First-principles data

Q: What does HSE06 give for B_Ge in a-Ge₃₃.₃₃O₆₆.₆₇ (mean over sites) (remark: this method failed its lab check; a learned potential made the glass)?
A: The transition level above valence band (0/-1) is 2.08 eV and the transition level below conduction band (0/-1) is 3.15 eV.

Q: What does r2SCAN with HSE06 band edges give for Hᵢ in BaAl₂Sb₂O₇ (R32) (remark: further charges may be stable)?
A: The transition level above valence band (+1/-1) is 3.13 eV and the transition level below conduction band (+1/-1) is 1.31 eV.

Q: What does DD-RSH-CAM give for Hᵢ in Ge(TeO₃)₂ (P2₁/c)?
A: The transition level above valence band (+1/0) is 4.46 eV, the transition level below conduction band (+1/0) is 2.36 eV, the transition level above valence band (0/-1) is 5.24 eV and the transition level below conduction band (0/-1) is 1.58 eV.

Task: estimate the DD-RSH-CAM result for Hᵢ in barium zincate (P3₁21).
Answer: transition level above valence band (+1/-1) 4.03 eV and transition level below conduction band (+1/-1) 1.41 eV

Task: estimate the HSE06 result for Si_Ga in AgZn₂GaO₄ (I4̄2m) (remark: further charges may be stable).
Answer: transition level above valence band (+1/0) 1.62 eV and transition level below conduction band (+1/0) 0.03 eV

Q: What does DD-RSH-CAM give for F_N in Sr₂BN₂F (Pnma) (site 4c at 0.32 0.25 0.73) (remark: further charges may be stable)?
A: The transition level above valence band (+2/0) is 1.72 eV and the transition level below conduction band (+2/0) is 3.29 eV.

Q: What does HSE06 give for Teᵢ in Zn₃TeSe₂ (Cc)?
A: The transition level above valence band (+2/+1) is 0.42 eV and the transition level below conduction band (+2/+1) is 1.86 eV.

Q: What does HSE06 give for a nearest-neighbor C_O–Gaᵢ pair in beta-gallium oxide (C2/m)?
A: The transition level above valence band (+3/+1) is 1.96 eV and the transition level below conduction band (+3/+1) is 2.23 eV.

Task: estimate the r2SCAN result for N on O's site next to a vacancy of In in InGaZnO4 (P2/m) (an ordered alloy) (remark: N_O–v_In(+4) may not be converged; N_O–v_In(+2) may not be converged).
Answer: transition level above valence band (+4/+2) -0.07 eV

Q: What does DD-RSH-CAM give for Mg_Cu in KBi₂CuS₄ (Cmc2₁)?
A: The transition level above valence band (+1/0) is 1.63 eV and the transition level below conduction band (+1/0) is 0.00 eV.

Task: estimate the PBE0 result for a nearest-neighbor Mg_Zr–Sc_Zr pair in monoclinic zirconia.
Answer: transition level above valence band (-1/-3) 2.01 eV

Task: estimate the HSE06 result for V_Bi in Ag₂BiSbS₄ (Imma) (remark: By its imaginary polar vibration the perfect crystal would distort at 0 K, and these numbers are for the undistorted form).
Answer: transition level above valence band (0/-1) 0.00 eV, transition level below conduction band (0/-1) 1.01 eV, transition level above valence band (-1/-2) 0.00 eV, transition level below conduction band (-1/-2) 1.01 eV, transition level above valence band (-2/-3) 0.00 eV and transition level below conduction band (-2/-3) 1.01 eV

Q: What does r2SCAN with HSE06 band edges give for interstitial H in rhombohedral LaAlO3 (R-3c) (remark: further charges may be stable)?
A: The transition level above valence band (+1/-1) is 4.20 eV and the transition level below conduction band (+1/-1) is 1.12 eV.

Q: What does HSE06 give for S on O's site in Ca2(C2O4)Cl2·2H2O (C2/m) (site 8j at 0.11 0.32 0.99)?
A: The transition level above valence band (+2/+1) is 0.95 eV, the transition level below conduction band (+2/+1) is 4.30 eV, the transition level above valence band (+1/0) is 1.20 eV and the transition level below conduction band (+1/0) is 4.05 eV.

Task: estimate the HSE06 result for Li on Mg's site in MgBeO2 (Pna21) (remark: further charges may be stable).
Answer: transition level above valence band (0/-1) 1.00 eV and transition level below conduction band (0/-1) 5.55 eV

Task: estimate the r2SCAN+rVV10 with HSE06 band edges result for Pb_In in ZB indium arsenide.
Answer: transition level above valence band (+1/0) 0.42 eV and transition level below conduction band (+1/0) 0.00 eV

Q: What does r2SCAN with HSE06 band edges give for Se_As in Ba₃As₂P₄O₁₆ (C2/c) (remark: further charges may be stable)?
A: The transition level above valence band (+1/-1) is 2.64 eV and the transition level below conduction band (+1/-1) is 3.53 eV.

Q: What does HSE06 give for W_Al in wurtzite aluminum nitride (remark: further charges may be stable)?
A: The transition level above valence band (+3/+2) is 1.58 eV, the transition level below conduction band (+3/+2) is 4.02 eV, the transition level above valence band (+2/+1) is 2.18 eV, the transition level below conduction band (+2/+1) is 3.42 eV, the transition level above valence band (+1/0) is 4.03 eV and the transition level below conduction band (+1/0) is 1.57 eV.

Task: estimate the r2SCAN with HSE06 band edges result for interstitial H in Ba2InO3F (P4/nmm) (remark: further charges may be stable).
Answer: transition level above valence band (+1/-1) 2.33 eV and transition level below conduction band (+1/-1) 1.29 eV

Task: estimate the HSE06 result for C_O in rutile tin dioxide (P4₂/mnm).
Answer: transition level above valence band (+2/-1) 2.52 eV and transition level below conduction band (+2/-1) 0.32 eV

Task: estimate the r2SCAN with HSE06 band edges result for Dy_Cd in Cu₂CdSnSe₂S₂ (C2) (remark: 4f levels left out).
Answer: transition level above valence band (+1/0) 0.85 eV and transition level below conduction band (+1/0) 0.01 eV

Q: What does HSE06 give for Biᵢ in tetragonal scheelite bismuth vanadate (I4₁/a)?
A: The transition level above valence band (+3/+2) is 2.27 eV, the transition level below conduction band (+3/+2) is 1.02 eV, the transition level above valence band (+2/+1) is 3.21 eV and the transition level below conduction band (+2/+1) is 0.08 eV.

Task: estimate the HSE06 result for S_Hf in a-Hf₃₃.₃₃O₆₆.₆₇ (mean over sites) (remark: this method failed its lab check; a learned potential made the glass).
Answer: transition level above valence band (+2/0) 2.53 eV and transition level below conduction band (+2/0) 3.08 eV

Task: estimate the DD-RSH-CAM result for Sn_S in Sr₂SnS₄ (Ama2) (site 8c at 0.05 0.27 0.16) (remark: further charges may be stable).
Answer: transition level above valence band (+4/+3) 0.28 eV, transition level below conduction band (+4/+3) 4.03 eV, transition level above valence band (+3/+2) 1.03 eV, transition level below conduction band (+3/+2) 3.29 eV, transition level above valence band (+2/0) 2.70 eV and transition level below conduction band (+2/0) 1.61 eV